DFT results

AsSe6Y3 (Cmc21) by r²SCAN+rVV10 → energy above hull 70 meV/atom, cohesive energy 4.84 eV/atom, density 5.20 g/cm³
AsBa2I (R-3m) by r²SCAN+rVV10 → energy above hull 0.0 meV/atom, cohesive energy 4.00 eV/atom, density 4.80 g/cm³, formation energy with spin-orbit coupling -1.750 eV/atom
C19H15ClN2O (P-1) by r²SCAN+rVV10 → energy above hull 274 meV/atom, cohesive energy 5.15 eV/atom, density 1.47 g/cm³
K3NpO8 (P21/c) by DFT-r2SCAN → energy above hull 55 meV/atom, cohesive energy 4.24 eV/atom, density 3.83 g/cm³, formation energy with spin-orbit coupling -1.797 eV/atom
Al12Ca14O35Zn4 (F23) by DFT-r2SCAN → energy above hull 64 meV/atom, cohesive energy 5.77 eV/atom, density 3.46 g/cm³
Ba6Te5S (C2/m) by r²SCAN+rVV10 → energy above hull 23 meV/atom, cohesive energy 4.56 eV/atom, density 5.00 g/cm³, formation energy with spin-orbit coupling -2.142 eV/atom
Bi2NiMnO6 (P21/c) by r²SCAN+U → energy above hull 19 meV/atom, density 8.99 g/cm³, formation energy with spin-orbit coupling -1.394 eV/atom
GaO3V (P21/m) by r²SCAN+U → energy above hull 114 meV/atom, density 4.93 g/cm³